Simulation summary

Cu1 Ni2 Pd2 (Cmcm, orthorhombic) was studied in DFT (LDA) (remark: another spin order may be lower), where its magnetic moment equals 1.73 μB per formula unit.